## Na8O24S6Si in P-3, (0001) facet
band alignment in G0W0 (on r2SCAN's bands) results
ionisation energy of the most stable surface (G₀W₀): 9.40 eV
surface electron affinity χ at the G_0W_0 level: -0.08 eV

## Ba2O7Sr2 in Pmma, (001) facet
band alignment in G0W0 (on r2SCAN's bands) results
ionisation energy of the most stable surface (G₀W₀): 4.83 eV
surface electron affinity χ at the G_0W_0 level: -0.59 eV

## Sn3O4 (tritin tetraoxide) in P21/c, (100) facet
band alignment in G0W0 (on r2SCAN's bands) results
ionisation energy of the most stable surface (G₀W₀): 6.20 eV
surface electron affinity χ at the G_0W_0 level: 3.14 eV